RuNi₃ [Pm3̄m], cell parameters taken from RuPd₃ / PBEsol+DMFT / electronic heat capacity coefficient γ: 61.48 mJ/(mol K²)